| formula | space group | case | method | E<sub>vac</sub> − E<sub>CBM</sub> (semilocal DFT) [eV] | E<sub>vac</sub> − E<sub>VBM</sub> (semilocal DFT) [eV] |
|---|---|---|---|---|---|
| tetragonal MoGa<sub>2</sub>O<sub>6</sub> | P4<sub>2</sub>/mnm | (110)-oriented surface | r²SCAN+rVV10 | 6.82 | 7.82 |